DFT results

Calculations on low cristobalite (SiO2) with rigid-ion Morse (force field) yield a cell volume V of 159.4 Å³, a number of atoms in the cell of 12 and a volume per atom of 13.28 Å³.